DFT results

We ran r²SCAN on VRh3 in R-3m and found that its density of states within about 0.4 eV of the Fermi level is 0.681 states/eV per atom.
We ran r²SCAN on Si incorporated on the Al sublattice (next to 3 Ir, 2 Ni and 3 Rh) in trigonal Al₃NiRhIr in No. 156 (1 in 18) and found that its density of states within about 0.4 eV of the Fermi level is 0.492 states/eV per atom.
When Al incorporated on the B sublattice in T2-phase Ta₅B₂Ge (12.5% Al) is calculated with r²SCAN, the density of states within about 0.4 eV of the Fermi level is 0.331 states/eV per atom.
When trigonal Co₉TiTa₂ in No. 164 (+3% biaxial strain in the (0001) plane) is calculated with LDA, the density of states within about 0.4 eV of the Fermi level is 1.374 states/eV per atom.
When Hf incorporated on the Sc sublattice (8-fold site) in rhombohedral Ni₂CoIrSc₄ in No. 166 (1 in 16) is calculated with r²SCAN, the density of states within about 0.4 eV of the Fermi level is 0.617 states/eV per atom.
We ran GGA-PBEsol on orthorhombic Ag₂GeSSe₂ in No. 36 and found that its density of states within about 0.4 eV of the Fermi level is 0.110 states/eV per atom, its shear modulus (Hill average) is 14.85 GPa, its Young's modulus (Hill average) is 40.81 GPa, its Poisson's ratio (Hill average) is 0.374, its longitudinal speed of sound in a polycrystal is 3.629 km/s and its transverse speed of sound in a polycrystal is 1.627 km/s.
We ran rVV10 on As incorporated on the Ge sublattice in tetragonal Mg₆SrGe₂ in No. 123 (1 in 8) and found that its density of states within about 0.4 eV of the Fermi level is 0.358 states/eV per atom.
When rhombohedral CuAgCo₂ in No. 166 (spins up-down-up-down) is calculated with WC, the density of states within about 0.4 eV of the Fermi level is 1.527 states/eV per atom and the largest spin moment on one atom is 1.332 μB.
When Au incorporated on the Ni sublattice in orthorhombic Ga₄NiCa in No. 51 (1 in 4) is calculated with optB88-vdW, the density of states within about 0.4 eV of the Fermi level is 0.346 states/eV per atom.
When Ba substituting for Ca in SrCaN4 in C2 (11.1% Ba) is calculated with GGA-PBEsol, the density of states within about 0.4 eV of the Fermi level is 0.450 states/eV per atom.
We ran r2SCAN+rVV10 on hexagonal FeCo in No. 187 and found that its density of states within about 0.4 eV of the Fermi level is 0.977 states/eV per atom, its spin polarisation near the Fermi level is -73.08 % and its largest spin moment on one atom is 2.769 μB. In the lab, FeCo (Pm-3m) shows an ordered moment of 2.9 μB (for Fe).
When monoclinic PbGe₅P₆ in No. 8 is calculated with rVV10, the density of states within about 0.4 eV of the Fermi level is 0.128 states/eV per atom, the shear modulus (Hill average) is 23.69 GPa, the Young's modulus (Hill average) is 59.53 GPa and the Poisson's ratio (Hill average) is 0.256.
We ran r2SCAN+D3(BJ)-ATM+SOC on triclinic Zn₁₁PdCa in No. 2 and found that its density of states within about 0.4 eV of the Fermi level is 0.310 states/eV per atom.
We ran v2-sregTM on the neutral Sn vacancy in trigonal PtSnS₃Te in No. 156 (24-atom cell) and found that its density of states within about 0.4 eV of the Fermi level is 0.187 states/eV per atom.
When Pb8Se3S3 in C2/m is calculated with HSE, the density of states within about 0.4 eV of the Fermi level is 0.320 states/eV per atom.
When Au9InSb2 in P-3m1 is calculated with r²SCAN (remark: doubtful), the density of states within about 0.4 eV of the Fermi level is 0.303 states/eV per atom.
When trigonal TiNbZrN₃ in No. 164 is calculated with vdW-DF, the density of states within about 0.4 eV of the Fermi level is 0.328 states/eV per atom.
When a neutral Ti-on-Pd antisite in TiPdCuIn in F-43m (32-atom cell) is calculated with HSEsol, the density of states within about 0.4 eV of the Fermi level is 0.537 states/eV per atom.
We ran HSE on Mo3Mg in Pm-3n and found that its density of states within about 0.4 eV of the Fermi level is 0.660 states/eV per atom.
We ran GGA-PBEsol on Bi substituting for Nb (site 1 of 2) in TaNb2N3 in P-3m1 (1 in 16) and found that its density of states within about 0.4 eV of the Fermi level is 0.239 states/eV per atom.
We ran r²SCAN on hexagonal Ni₄YB in No. 191 (at 10 GPa) and found that its density of states within about 0.4 eV of the Fermi level is 0.515 states/eV per atom.
We ran rVV10 on I incorporated on the Se sublattice (site 3 of 5) in trigonal Ti₂Hf₃Se₁₀ in No. 164 (1 in 30) and found that its density of states within about 0.4 eV of the Fermi level is 0.329 states/eV per atom.
When monoclinic W₂MoNb₂Al in No. 12 is calculated with HSE, the density of states within about 0.4 eV of the Fermi level is 0.558 states/eV per atom, the shear modulus (Hill average) is 57.45 GPa, the Young's modulus (Hill average) is 159.1 GPa, the highest zone-centre vibration of the computed cell is 341.4 cm⁻¹, the energy of mixing from AlNb2Mo3 and AlNb2W3 in the Cmmm structure is 11.39 meV/atom and the Poisson's ratio (Hill average) is 0.384.
We ran HSE on orthorhombic Au₃Pt₅Ti in No. 44 and found that its density of states within about 0.4 eV of the Fermi level is 0.403 states/eV per atom and its energy of mixing from TiPt8 and TiAu8 in the I4/mmm structure is -2.871 meV/atom.